Simulation summary

Calculations on Ni5GeAs2 (space group Immm) with r2SCAN+rVV10 yield a unit-cell volume of 199.8 Å³ and a number of atoms in the cell of 16. With PET-MAD-S 1.6 (machine-learned potential), we obtain for Hf4InPC2 (space group P-6m2) a unit-cell volume of 130.1 Å³ and a number of formula units Z of 1. With LDA, we obtain for B2 CoAl (space group Pm-3m) a unit-cell volume (Z = 1) of 21.92 Å³. With r2SCAN+rVV10, we obtain for ZnInGaS4 (space group I-4) a unit-cell volume (Z = 2) of 307.7 Å³. Calculations on matlockite (PbFCl) with PET-OMat-S (machine-learned potential) yield a unit-cell volume of 126.7 Å³, a number of formula units Z of 2 and a volume per atom of 21.12 Å³. With SOGGA11, we obtain for Mg3Zr4 (space group I4/mmm) a unit-cell volume (14 atoms) of 336.0 Å³. With r²SCAN, we obtain for Zr2Ag2ZnF14 (space group C2/m) a unit-cell volume of 547.4 Å³ and a number of formula units Z of 2. Calculations on arsenopyrite-type RuSbTe with r²SCAN yield a unit-cell volume of 269.3 Å³, a number of formula units Z of 4 and a volume per atom of 22.44 Å³. Calculations on TaMnRh6 (space group P4/mmm) with r²SCAN (remark: doubtful) yield a unit-cell volume (Z = 1) of 113.6 Å³. With r2SCAN+rVV10, we obtain for BiAuBr6 (space group P-1) a unit-cell volume of 993.9 Å³ and a number of atoms in the cell of 32. Calculations on B2 ScRh (space group Pm-3m) with PBE+D3 yield a unit-cell volume (2 atoms) of 32.38 Å³. Calculations on SrRu2O4 (space group Cmmm) with r²SCAN yield a unit-cell volume (Z = 2) of 205.2 Å³.